Crystal, Symmetry, Theory, Result
C17H21BrO, P21, r2SCAN+rVV10 shifted to the HSE06 gap, onset of direct absorption at 1 per μm 4.88 eV; computed onset above band gap 0.33 eV; onset of direct absorption at 10 per μm 5.16 eV; direct absorption at 589 nm 0.00 per μm; efficiency of an ideal solar cell 0.5 μm thick by direct absorption 0.0 %
FeV2W, "P4/mmm, #123", HISS, computed band gap 0.0 eV
MnNb2Ni3, "P6_3/mmc, #194", r2SCAN with spin–orbit coupling, "orbital moments (spins along c, Nb) -0.004 μB"
AgCuInF6, C2/c, r²SCAN, elastic constant (C46) -3.7 GPa
C12H30N4O4, "P-1, #2", r2SCAN+rVV10, mean Bader basin volume (C) 7.3 Å³; mean Bader basin volume (H) 5.3 Å³; mean Bader basin volume (O) 16.0 Å³; mean Bader basin volume (N) 16.7 Å³
Dy2Rb2S6U, "C2/m, #12", r2SCAN+rVV10, electron mass (at 3° from a) 15 m_e; electron mass (along b) 28 m_e
Ti2Pd9Al, P4/mmm, r²SCAN, mean Bader charge (Ti) 1.59 e; mean Bader charge (Pd) -0.54 e; mean Bader charge (Al) 1.65 e
La2MgBi5, Cmmm, r2SCAN+rVV10, interband ε2 (0.5 eV) 101; interband ε2 (0.75 eV) 56; interband ε2 (1 eV) 38; interband ε2 (1.25 eV) 28; interband ε2 (1.5 eV) 25; interband ε2 (2 eV) 22